r²SCAN+U gives Hg₂NpBr₄ (space group P-1, triclinic) a m(Np) of 3.79 μB.